{"compound": "trigonal scandium indium nitride ScInN₂", "space_group": "P-3m1, #164", "method": "GGA-PBEsol", "unit cell volume [Å³]": 142.5, "number of formula units Z": 3, "volume per atom [Å³]": 11.87}
{"compound": "tilasite (CaMg(AsO₄)F)", "method": "r2SCAN meta-GGA", "unit cell volume (32 atoms) [Å³]": 388.5}
{"compound": "orthorhombic Cd₃CS", "space_group": "Pmmm, #47", "method": "DFT-LDA", "unit cell volume [Å³]": 96.65, "number of atoms in the cell": 5}
{"compound": "orthorhombic tungsten chromium oxide WCrO₆", "space_group": "Imma, #74", "method": "GGA-PBEsol", "unit cell volume [Å³]": 455.1, "number of formula units Z": 4}
{"compound": "trigonal barium scandium copper germanide BaScCu₂Ge₂", "space_group": "P-3m1, #164", "method": "DFT-LDA", "unit cell volume (6 atoms) [Å³]": 117.2}
{"compound": "zinc-blende MgS", "method": "GGA-PBEsol", "unit cell volume [Å³]": 180.2, "number of formula units Z": 4}
{"compound": "triclinic C₁₈H₁₂N₂Se₂", "space_group": "P-1, #2", "method": "rVV10", "unit cell volume [Å³]": 360.2, "number of formula units Z": 1}
{"compound": "EuSe2", "space_group": "I4/mcm", "method": "r²SCAN+D3", "unit cell volume (Z = 4) [Å³]": 306.2}
{"compound": "CaLuPd6Ge", "space_group": "P21/m", "method": "GGA-PBEsol", "unit cell volume (18 atoms) [Å³]": 309.4, "volume per atom [Å³]": 17.19}
{"compound": "monoclinic Ta₂VCN₂", "space_group": "Cm, #8", "method": "SG4", "unit cell volume (12 atoms) [Å³]": 121.8, "volume per atom [Å³]": 10.15}
{"compound": "C3Si2", "space_group": "Imma", "method": "GFN1-xTB (tight binding)", "unit cell volume [Å³]": 204.5, "number of atoms in the cell": 20}
{"compound": "TaSi5C6", "space_group": "P3m1", "method": "MACE-MPA-0 (machine-learned potential)", "unit cell volume (12 atoms) [Å³]": 134.3, "volume per atom [Å³]": 11.19}
{"compound": "rhombohedral SrAg₂Al intermetallic", "space_group": "R-3m, #166", "method": "r²SCAN+SOC", "unit cell volume (hexagonal axes) [Å³]": 296.1, "number of formula units Z": 3}
{"compound": "tetragonal NH₆AsO₄", "space_group": "I-42d, #122", "method": "revTPSS", "unit cell volume [Å³]": 475.7, "number of atoms in the cell": 48, "volume per atom [Å³]": 9.910}
{"compound": "triclinic Na₄Ge₂Te₅", "space_group": "P-1, #2", "method": "r²SCAN+rVV10", "unit cell volume (Z = 2) [Å³]": 671.0}
{"compound": "cubic cesium ruthenium lead hydride Cs₂RuPbH₆", "space_group": "Fm-3m, #225", "method": "r2SCAN meta-GGA", "unit cell volume [Å³]": 623.2, "number of atoms in the cell": 40}